DFT results

At the DFT (r2SCAN) level, Ca2As2O7 (space group P21/c) shows a net moment per formula unit of 0.00 μB.
At the DFT (LDA) level, trigonal ScMn3Pb2 (space group P-3m1) (remark: not the ground state) shows a net moment per formula unit of 5.64 μB.
According to DFT (PBEsol), rhombohedral Mg4Ti3VN8 (space group R-3m) (remark: the magnetic order is undecided) has a net moment per formula unit of 0.00 μB.
According to DFT (r2SCAN), Ag2PbBiF8 (space group P-1) has a net moment per formula unit of 1.00 μB.
According to r2SCAN+rVV10, Sr3Ga3Al (space group Imm2) has a net moment per formula unit of 0.00 μB.
According to r2SCAN+rVV10, K2ZnTiSe4 (space group C2) has a net moment per formula unit of 0.00 μB.
According to MVS, CrNi6Sb (space group P4/mmm) has a net moment per formula unit of 2.89 μB.
According to BLYP, NaLi2MoF6 (space group R-3) (remark: another spin order may be lower) has a net moment per formula unit of 3.0 μB.
At the DFT (r2SCAN) level, hexagonal Lu2AgCuO4 (space group P-6m2) shows a net moment per formula unit of 0.00 μB.
At the DFT (r2SCAN) level, monoclinic NaAgSi2O3Se2 (space group P2) shows a net moment per formula unit of 0.00 μB.
According to hybrid DFT (HSE06), tetragonal Fe7Pd9 (space group I4/mmm) (remark: not the ground state) has a net moment per formula unit of 4.10 μB.
At the r2SCAN+rVV10 level, tetragonal Al2BiP (space group I-42d) shows a net moment per formula unit of 0.00 μB.
According to DFT (PBE), Ti2FeH2 (space group I4/mmm) has a net moment per formula unit of 0.00 μB.
According to r2SCAN+rVV10, rhombohedral LiAgPbMnCl6 (space group R3) (remark: another spin order may be lower) has a net moment per formula unit of 5.0 μB.
At the r2SCAN+SOC level, cubic NbNiCo4 (space group F-43m) shows a net moment per formula unit of 5.84 μB.
According to r2SCAN+rVV10, SrY4Pt4Au (space group Cmcm) has a net moment per formula unit of 0.00 μB.
At the r2SCAN+rVV10 level, hexagonal Y2PdSb2 (space group P63mc) shows a net moment per formula unit of 0.00 μB.
At the TM level, rhombohedral Ba2SrRuS6 (space group R-3) (remark: another spin order may be lower) shows a net moment per formula unit of 3.64 μB.
According to hybrid DFT (HSE06), RuOs3B4 (space group P-6m2) has a net moment per formula unit of 0.00 μB.
According to DFT (r2SCAN), orthorhombic ErMnC2 (space group Amm2) (remark: 4f moments left out) has a net moment per formula unit of 2.47 μB.
At the OFR2 level, hexagonal Co4Fe3Pd (space group P-6m2) (remark: another spin order may be lower) shows a net moment per formula unit of 14.69 μB.
According to DFT (r2SCAN), hexagonal SrLaPtH5 (space group P-6m2) has a net moment per formula unit of 0.00 μB.
According to DFT (r2SCAN), tetragonal GdBiTe (space group P4/nmm) has a net moment per formula unit of 0.00 μB.
At the r2SCAN+U level, triclinic Mn2TiWO6 (space group P1) shows a net moment per formula unit of 8.0 μB.